Calculated properties

C$_{15}$H$_{13}$N$_3$O$_2$S (P$\bar{1}$) by r2SCAN+rVV10 -> volume 9.8 Å³/atom
La2Cu3InGa4 (P-4m2) by DFT (r2SCAN) -> shear modulus 49.1 GPa, Young's modulus 124 GPa, Poisson ratio 0.26, density 7.38 g/cm³, hydrostatic bulk modulus 87.5 GPa, universal anisotropy index 0.38
RbEuBr$_3$ (I4/mcm) by r2SCAN+rVV10 -> mean electron effective mass 0.37 m_e
CaY4Bi5 (Immm), (001) surface, ending in half a plane of CaBi over Y by r2SCAN+rVV10 -> work function 4.30 eV
La6Sn3O2 (I4/mmm) by DFT (r2SCAN) -> elastic constant (C11) 97.7 GPa, elastic constant (C12) 49.2 GPa, elastic constant (C13) 36.7 GPa, elastic constant (C33) 117 GPa, elastic constant (C44) 30.2 GPa, elastic constant (C66) 36.6 GPa
MnIrB2 (Amm2), double counting: fixed, kelvin: 600 by r2SCAN+DMFT at 600 K with a fixed double counting -> magnetic ions' share of the states at the poorer edge of the gap by DMFT, taken as 0 if there is no gap or a wide band sets it 0.00 %
Na$_2$Mn$_3$Br$_8$ (R$\bar{3}$m) by r2SCAN+U+rVV10 -> field gradient Vzz (Na) -0.46 ×10²¹ V/m², field gradient's asymmetry (Na) 0.00, quadrupole coupling size (Na) 1.16 MHz, highest NQR line (Na) 0.582 MHz, field gradient Vzz (Mn) 0.69 ×10²¹ V/m², field gradient's asymmetry (Mn) 0.27
Mo$_2$CoNiPt$_3$ (P2$_1$/m) by DFT (r2SCAN) -> formation energy -0.19 eV/atom
La$_2$Ni$_3$AlGe$_4$ (P$\bar{4}$m2) by DFT (r2SCAN) -> reflectance (450 nm) 46 %, reflectance (550 nm) 45 %, reflectance (633 nm) 46 %, reflectance (650 nm) 47 %
Hf$_3$CPN (P$\bar{3}$m1) by DFT (r2SCAN) -> mean Bader basin volume (Hf) 11.9 Å³, mean Bader basin volume (C) 14.2 Å³, mean Bader basin volume (P) 20.7 Å³, mean Bader basin volume (N) 12.8 Å³
SrAgSi2 (Cmcm) by DFT (r2SCAN) -> wavelength (dip in reflectance) 480 nm, reflectance (dip in reflectance) 39 %
Hf$_2$ON$_2$ (P1) by r2SCAN shifted to the HSE06 gap -> onset of direct absorption at 1 per μm 3.70 eV, calculated onset above band gap 0.63 eV, onset of direct absorption at 10 per μm 4.23 eV, direct absorption at 589 nm 0.00 per μm, efficiency of an ideal solar cell 0.5 μm thick by direct absorption 1.2 %
Cs7Rb2Ag3As2I6 (R-3m) by hybrid DFT (HSE06) -> calculated least direct gap 2.44 eV, calculated band gap with spin-orbit coupling 2.28 eV
MnNiZnGa (F-43m) by r2SCAN+SOC -> spin magnetisation 0.93 T
MgCdGe$_2$As$_4$ (I$\bar{4}$) by r2SCAN+rVV10 (remark: without LO-TO splitting) -> highest zone-center phonon frequency 299 cm-1
Rh$_3$Sn$_4$ (P$\bar{1}$) by DFT (r2SCAN) -> density of states within about 0.4 eV of the Fermi level 0.482 states/eV per atom
MgCrO$_3$ (R$\bar{3}$) by DFT (PBEsol) -> volume 9.7 Å³/atom
Na2PbHgCl6 (R3) by r2SCAN+rVV10 -> electrons per atom (filled shells, Pb 6s) 2.0, band centre from the valence band top (filled shells, Pb 6s) -5.93 eV, electrons per atom (filled shells, Pb 6p) 1.2, electrons per atom (filled shells, Hg 5d) 10, band centre from the valence band top (filled shells, Hg 5d) -5.41 eV, electrons per atom (filled shells, Cl 3p) 5.6
(100) In$_2$Al$_3$P$_2$As$_3$ surface (Imm2), 4.1 Å thick film by TASK -> surface electron affinity 2.96 eV
Cu$_2$ZnGaS$_4$ (I$\bar{4}$2m) by DFT (r2SCAN) -> formation energy -0.67 eV/atom
Li$_2$Mg$_5$S$_6$ (P4$_2$/nmc) by DFT (r2SCAN) -> calculated least direct gap 3.86 eV
Pb2O3 (R-3), interstitial H, in equilibrium with the phases into which the crystal would decompose by r2SCAN+rVV10 with HSE06 band edges (remark: further charges may be stable) -> formation energy with Fermi level at valence band top (charge +1) -0.46 eV, formation energy with Fermi level at valence band top (charge -1) 2.74 eV
Ba$_2$MnNbO$_6$ (Pnma) by r2SCAN+U -> nearest neighbours (Nb–O) 1.92 Å, nearest neighbours (Mn–O) 1.95 Å, nearest neighbours (Ba–O) 2.78 Å
barium tetragermanate-type BaSi$_4$O$_9$ (P321), $\mathrm{As_{Si}}$, 1a site at (0, 0, 0) by r2SCAN with HSE06 band edges -> emission width at 300 K (hole capture at charge -1) 0.82 eV
(201) CsMoO$_3$F surface (P$\bar{4}$2$_1$m) by DFT (PBEsol) -> surface energy 0.28 J/m2
Rh8Sn (I4/mmm) by DFT (r2SCAN) -> interband ε2 (0.5 eV) 205, interband ε2 (0.75 eV) 109, interband ε2 (1 eV) 74, interband ε2 (1.25 eV) 59, interband ε2 (1.5 eV) 43, interband ε2 (2 eV) 28
Y$_2$AuGa$_7$ (P4mm) by DFT (r2SCAN) -> states at Fermi level with spin-orbit coupling 0.19 per eV per atom
CdMg$_3$S$_2$Te$_2$ (Pm) by DFT (PBEsol) (remark: without LO-TO splitting) -> highest zone-center phonon frequency 345 cm-1
film of Al(001) on CaF$_2$(111) by r2SCAN+rVV10 (remark: this method failed a lab check: a work of adhesion's change between two substrates) -> work of separation 0.35 J/m², work of adhesion (at most twice the metal's surface energy) 0.35 J/m², contact angle 135 degrees
(11$\bar{2}$0) Cs$_4$ZnAs$_2$ surface (R$\bar{3}$m), 6.2 Å thick film by hybrid DFT (HSE06) -> calculated band gap 0.91 eV
Ni$_5$SnSe$_2$ (I4/mmm), sheet, 1-layer by DFT-LDA -> cleavage energy 0.34 J/m2
SrPdSi$_3$ (I4mm) by DFT (r2SCAN) -> plasma energy (a) 5.8 eV, plasma energy (c) 4.0 eV